Computed values

BiSbSe2Cl2 (P21/m, monoclinic); PBE+D3(BJ); unit cell volume: 325.2 Å³; number of formula units Z: 2
BaAuSi (P63/mmc); PET-OMat-S (machine-learned potential); unit cell volume: 165.9 Å³; number of atoms in the cell: 6